DFT results

Crystal & Space group & Functional & Result \\
\hline
CsNaSe & #216 & PBEsol & volume of the unit cell 464.7 Å³; number of atoms in the cell 12 \\
AsIn5N2Sb2 & #8 & r2SCAN & volume of the unit cell 490.8 Å³; number of atoms in the cell 20 \\
HfZr3N4 & P-6m2 & r2SCAN & volume of the unit cell (16 atoms) 190.8 Å³; volume per atom 11.93 Å³ \\
AlC2Hf & #123 & PBE & volume of the unit cell (4 atoms) 46.12 Å³ \\